Simulation summary

r2SCAN gives tetragonal MgAu7Al2 (I4/mmm, tetragonal) a V_zz at the Mg nucleus of 0.04 ×10²¹ V/m², an EFG asymmetry (Mg) of 0.00, a magnitude of e²qQ/h at the Mg site of 0.212 MHz, a highest nuclear quadrupole resonance frequency of magnesium of 0.064 MHz, a V_zz at the Al nucleus of 0.77 ×10²¹ V/m² and an EFG asymmetry (Al) of 0.00. r2SCAN gives BaMgRh (P4/nmm) an imaginary part of the dielectric constant due to interband transitions at 3 eV of 11 and an imaginary part of the dielectric constant due to interband transitions at 5 eV of 2.4. r2SCAN predicts that monoclinic HfZrO (P2_1/c, monoclinic) has a C46 of -0.8 GPa. r2SCAN+rVV10 gives monoclinic SrAs2O4 (C2, monoclinic) a high-frequency edge of the phonon DOS of 825 cm-1 and a maximum ω_LO(Γ) of 825 cm-1. HSE06 gives Sr2Ti3O8 (C2/m) a theoretical minimum direct band gap of 4.644 eV and a median optical excitation energy of 8.628 eV. r2SCAN+U gives triclinic Co2Mn3Cr(PO4)6 (P1, triclinic) a logarithmic volume derivative of the magnetic moment of 0.24 and a B of 147 GPa. derived from AMSET without the carriers' screening of phonons (r2SCAN's bands fitted to HSE06's, with spin-orbit coupling), and from the phonons' Boltzmann equation (r2SCAN+rVV10) gives tetragonal ordered InSb0.5P0.5 (I-42d, tetragonal) a dimensionless figure of merit at 600 K, optimized over hole concentration, with the phonon thermal conductivity scaled from 300 K of 0.235. HSE06 predicts that the (101) orthorhombic TlBaVO4 surface (Pnma, orthorhombic) (outermost layer 2 O, subsurface Tl, from the bulk band edges) has a conduction band minimum below the vacuum level of 1.77 eV. r2SCAN gives Ag2Al13 (P-1) a net magnetic moment μ of 0.00 μB per atom. HSE06 predicts that double perovskite Sr2FeNbO6 (I4/m, tetragonal) has a largest sphere-integrated Fe moment magnitude of 4.06 μB. MACE-MPA-0 (machine-learned potential) gives monoclinic LuH2O2Cl (P2_1/m, monoclinic) a ΔH_f of -2.26 eV/atom. r2SCAN gives orthorhombic HfCrAl4 (Pmma, orthorhombic) a net magnetic moment μ of 0.00 μB per atom. SevenNet-l3i5 (machine-learned potential) predicts that orthorhombic ScTiNi (Pnma, orthorhombic) (remark: doubtful: it relaxed to a cell whose proportions differ from the given one's by over 8%) has a ΔH_f of -0.38 eV/atom. r2SCAN+rVV10 predicts that triclinic PoCl6F2 (P-1, triclinic) has an electron band mass of 0.83 m_e. HSE06 predicts that a H interstitial defect in monoclinic Sr3Al2As4 (C2/c, monoclinic) has a (1+/1−) charge transition level above the VBM of 0.43 eV and a (1+/1−) charge transition level below the CBM of 1.35 eV. r2SCAN+rVV10 gives orthorhombic Ba3In2Sb4 (Pnnm, orthorhombic) a V_zz at the In nucleus of -3.83 ×10²¹ V/m², an EFG asymmetry (In) of 0.65, a magnitude of e²qQ/h at the In site of 71.5 MHz and a highest nuclear quadrupole resonance frequency of indium of 11.5 MHz. r2SCAN+rVV10 gives monoclinic LiTlZrSe3 (P2_1/m, monoclinic) a theoretical band-gap energy of 1.02 eV. r2SCAN predicts that orthorhombic Sr6Al2Sn (Immm, orthorhombic) has a net spin moment μ_S from a spin-orbit calculation of 0.88 μB per formula unit. linear response in PBEsol gives cubic HoS (Fm-3m, cubic) an electron-phonon coupling strength of 0.61. PET-OMat-S (machine-learned potential) gives monoclinic La2AgAuIn2Ga4 (C2, monoclinic) ((001)-plane biaxial strain: +1.6%, cell clamped out of plane) (remark: without LO-TO splitting) an ω_max(Γ) of 205 cm-1. r2SCAN+rVV10 predicts that orthorhombic HfGe4Bi5 (Pma2, orthorhombic) (spin-paired calculation) has an atomic volume of 28.2 Å³/atom. r2SCAN gives Nb3O (R-3c) an atomic volume of 14.9 Å³/atom. r2SCAN gives monoclinic YIrGa3 (P2_1/m, monoclinic) a mean Y Bader volume of 16.3 Å^3, a mean Ir Bader volume of 22.8 Å^3 and a mean Ga Bader volume of 17.5 Å^3. r2SCAN+rVV10 shifted to the HSE06 gap predicts that AuS2Br2 (P-1) has a zero-frequency electronic refractive index of 2.87, an ion-clamped dielectric constant of 8.23, a Δn (long-wavelength limit) of 1.636, a double refraction for 589 nm light of 1.275 and an absorption threshold for vertical transitions at α = 1 μm⁻¹ of 1.31 eV. r2SCAN gives hexagonal ordered Zr0.5Ti0.5As0.5P0.5 (P-6m2, hexagonal) a lightness in the CIE L*a*b* color space of 75, an a* value of 1, a b* coordinate in CIELAB colour space of 4 and a CIELAB chroma C* of 4. HSE06 gives the (001) surface of ZnGa2TeS3 (P1) (ending in half a plane of Ga over Te, from the bulk band edges) a surface IP of 5.68 eV. r2SCAN+rVV10 predicts that the (10-10) trigonal In2BiSe surface (P-3m1, trigonal) has a workfunction of 4.39 eV. r2SCAN+D3(BJ)-ATM predicts that FrAt (Pm-3m) has an average high-frequency dielectric constant of 3.575, a long-wavelength refractive index n_∞ averaged over polarisation directions of 1.891 and an extraordinary minus ordinary refractive index of 0.000. r2SCAN+rVV10 predicts that CuGa3As2Te2 (P-4m2) (at 600 K) has a third-order force as a percentage of the second-order force for classical thermal displacements of 26, a percentage share of four-phonon interactions in the scattering of heat-conducting phonons of 22 and a coherence contribution to lattice thermal conductivity in percent of 2. HSE06 predicts that the (001) orthorhombic RuSi2 surface (Cmce, orthorhombic) (outermost layer Ru, subsurface 2 Si, from the bulk band edges) has a surface IP of 4.76 eV. r2SCAN+U gives WO2F (C2/c) a convex hull distance ΔE_hull of 60 meV atom⁻¹ and a mass density of 6.59 g/cm^3. r2SCAN+rVV10 with HSE06 band edges gives substitutional K on the Ba site in orthorhombic BaYCuTe2Se (Cmcm, orthorhombic) (growth conditions giving the lowest defect formation energy) a midgap formation energy of 0.06 eV.